Simulation summary

| crystal | space group | system | functional | result |
|---|---|---|---|---|
| InSbTe | R-3m, #166 | - | r²SCAN with spin-orbit coupling | signed inversion gap at the r2SCAN level (positive if normal, negative if inverted) -0.50 eV |
| Y2Mo4O15 | P21/c, #14 | O-site F (F_{O}), on the 4e position, fractional coordinates 0.28, 0.65, 0.08 | r²SCAN with HSE06 band edges | E_ZPL (hole capture, initial charge 0) 3.93 eV; average vibrational quantum for hole capture by a center of charge 0 79 meV; Eem (radiative h⁺ capture, initial charge 0) 2.75 eV |